formula & symmetry & functional & result \\
\hline
EuSeO$_{4}$ & #63 & DFT-r2SCAN & unit cell volume (24 atoms) 390.0 Å³; volume per atom 16.25 Å³ \\
TiSiC2 & P3m1 & DFT-PBE & unit-cell volume 94.34 Å³; number of formula units Z 2; volume per atom 11.79 Å³ \\
RuCo$_{2}$ & #140 & MACE-MPA-0 (machine-learned potential) & cell volume V (12 atoms) 154.0 Å³ \\
Sc$_{4}$Zn$_{3}$AgSn$_{4}$ & #44 & PET-OMAD-S (machine-learned potential) & unit cell volume (24 atoms) 468.3 Å³ \\
K$_{2}$AgBi & #63 & PBE+D3(BJ) & cell volume 540.0 Å³; number of atoms in the cell 16 \\
V$_{2}$N$_{3}$ & #164 & PET-OMAD-S (machine-learned potential) & volume of the conventional unit cell (Z = 1) 41.19 Å³ \\
CoZr$_{16}$Br$_{31}$ & #160 & r2SCAN+rVV10 & cell volume (hexagonal axes, 144 atoms) 3570 Å³ \\
Cd4SSeTe2 & Pm & DFT-PBEsol & unit cell volume 241.7 Å³; number of atoms in the cell 8 \\
Rb$_{2}$MoH$_{4}$Br$_{2}$ & #139 & DFT-PBEsol & cell volume (Z = 2) 387.0 Å³ \\
molybdenum phosphide (MoP) & #194 & DFT-r2SCAN & volume of the conventional unit cell (4 atoms) 57.83 Å³ \\
WRu2Al & Fm-3m & r2SCAN+SOC & volume of the conventional unit cell (16 atoms) 225.8 Å³ \\
ZrTi$_{3}$O$_{8}$ & #21 & MACE-MPA-0 (machine-learned potential) & cell volume V 302.4 Å³; number of formula units Z 2 \\
Mg3PbSe4 & Pmmm & DFT-PBEsol & volume of the conventional unit cell (Z = 1) 181.1 Å³ \\
Li2PtPb & R3m & DFT-r2SCAN & unit cell volume (hexagonal axes, 24 atoms) 395.3 Å³; volume per atom 16.47 Å³ \\
Sn$_{2}$PbBi$_{2}$ & #139 & optB86b-vdW & volume of the unit cell (Z = 2) 315.9 Å³ \\
WMo$_{5}$N$_{6}$ & #12 & MACE-MPA-0 (machine-learned potential) & cell volume (24 atoms) 238.5 Å³ \\